## CaCu4ZnGa2 [R-3m, rhombohedral]
r²SCAN results
E above hull: 112 meV/atom
cohesive energy: 3.25 eV/atom
electronic DOS g(E_F): 0.35 per eV per atom
unrenormalised electronic heat capacity coefficient: 6.64 mJ/(mol K²)
ρ: 6.58 g/cm^3

## CaVO2 [R-3m, rhombohedral]
r²SCAN, quasi-harmonic to first order, at constant pressure, with the electrons' part, if any results
heat capacity at constant pressure at 300 K (r2SCAN): 81.6 J/(mol K)

## Ca2LaTaO6 [Pc, monoclinic]
first-order quasi-harmonic phonons in HSE06 (with r²SCAN's k-mesh correction) results
Reuss bound on the bulk modulus at 300 K calculated with the HSE06 hybrid functional: 130.5 GPa
mean linear thermal expansion coefficient from 300 to 1000 K calculated with HSE06: 10.1 ppm/K
orientationally averaged CLTE at T = 300 K calculated with HSE06: 8.9 ppm/K
average Grüneisen parameter at 300 K (HSE06): 1.46
constant-pressure heat capacity C_p at 300 K (HSE06): 204 J/(mol K)
HSE06 thermal pressure coefficient at 300 K: 3.56 MPa/K

## MgCu2-type SrAl2 [Fd-3m]
r²SCAN results
isochoric heat capacity C_V at T = 50 K: 18.3 J/(mol K)
isochoric heat capacity C_V at T = 100 K: 47.1 J/(mol K)
isochoric heat capacity C_V at T = 200 K: 66.0 J/(mol K)
isochoric heat capacity C_V at T = 298 K: 70.5 J/(mol K)
isochoric heat capacity C_V at T = 600 K: 73.8 J/(mol K)
isochoric heat capacity C_V at T = 1000 K: 74.4 J/(mol K)